We ran HSE06 on MgCd2Se3 [#36] and found that its longest Cd bond length in the first coordination shell is 2.665 Å.